First-principles data

We ran r2SCAN+rVV10 and HSE06 on YbOCl in R-3m and found that its electronic contribution to the dielectric constant is 3.36, its ionic dielectric constant is 3.81, its n is 1.83, its birefringence Δn is 0.092, its normal-incidence reflectivity from ε∞ is 0.087 and its electronic polarizability volume is 5.76 Å³ per formula unit. We ran r2SCAN+U and HSE06 on Co2GeO3 in P-1 and found that its electronic contribution to the dielectric constant is 5.04, its ionic dielectric constant is 6.13, its n is 2.24, its birefringence Δn is 0.274, its normal-incidence reflectivity from ε∞ is 0.147 and its electronic polarizability volume is 10.3 Å³ per formula unit. When beryl (Be₃Al₂Si₆O₁₈) is calculated with HSE06, the electronic contribution to the dielectric constant is 2.39. We ran HSE06 on NiC₂O₄ in P2₁/c and found that its electronic contribution to the dielectric constant is 3.16, its n is 1.78, its birefringence Δn is 0.276, its normal-incidence reflectivity from ε∞ is 0.078 and its electronic polarizability volume is 6.88 Å³ per formula unit. When Mn₂GeS₄ in Pnma is calculated with HSE06, the electronic contribution to the dielectric constant is 6.00, the n is 2.45, the birefringence Δn is 0.159, the normal-incidence reflectivity from ε∞ is 0.177 and the electronic polarizability volume is 21.1 Å³ per formula unit. We ran HSE06 on ScTaVO₆ in P4₂nm and found that its electronic contribution to the dielectric constant is 5.33, its n is 2.31, its birefringence Δn is 0.044, its normal-incidence reflectivity from ε∞ is 0.156 and its electronic polarizability volume is 14.1 Å³ per formula unit. We ran r2SCAN+U and HSE06 on MgMn3CrO8 in Cm and found that its electronic contribution to the dielectric constant is 4.83, its ionic dielectric constant is 5.99, its n is 2.20, its birefringence Δn is 0.268, its normal-incidence reflectivity from ε∞ is 0.140 and its electronic polarizability volume is 19.0 Å³ per formula unit. When GeTa(PO4)3 in R3c is calculated with HSE06, the electronic contribution to the dielectric constant is 2.82, the n is 1.68, the birefringence Δn is 0.029, the normal-incidence reflectivity from ε∞ is 0.064 and the electronic polarizability volume is 20.3 Å³ per formula unit.